When NiAs-type ScTe (space group P63/mmc) is calculated with PBEsol, the total spin moment per formula unit is 0.00 μB.

When LuCu5 (space group F-43m, No. 216) is calculated with r²SCAN, the magnetic moment is 0.00 μB/formula unit.

We ran r²SCAN on LaSmZr2O7 (space group Imma, No. 74) (remark: 4f moments left out) and found that its magnetic moment is 0.00 μB per formula unit.

We ran r2SCAN+rVV10 on BiCl3 (space group R3m) and found that its net moment is 0.00 μB/formula unit.

We ran PBEsol on Fe2CoPd (space group P4/mmm, No. 123) (remark: another spin order may be lower) and found that its total spin moment is 7.58 μB/formula unit.

When Na3ScBr6 (space group P-31c, No. 163) is calculated with r2SCAN+rVV10, the total magnetic moment per formula unit is 0.00 μB.

We ran r2SCAN+U on NaCr2O4 (space group P21/m) (remark: the magnetic order is undecided) and found that its net moment is 5.00 μB per formula unit.

We ran PBE+U on NiCrO4 (space group Cmcm) (remark: other calculations of this phase find no net moment) and found that its magnetic moment per formula unit is 2.00 μB.

When Zr5Se8 (space group Cm, No. 8) is calculated with r2SCAN+rVV10, the magnetic moment per formula unit is 0.00 μB.

We ran r²SCAN on perovskite MnVO3 and found that its net moment per formula unit is 0.00 μB.

When Cs2Zr7CCl18 (space group R-3, No. 148) is calculated with r2SCAN+rVV10, the net magnetic moment is 0.00 μB/formula unit.

When WAl5 (space group P6_322, No. 182) is calculated with r²SCAN, the magnetic moment is 0.00 μB/formula unit.